{"compound": "monoclinic Mg2Zn3O5", "space_group": "#8", "method": "r2SCAN0", "volume of the conventional unit cell [Å³]": 232.6, "number of atoms in the cell": 20}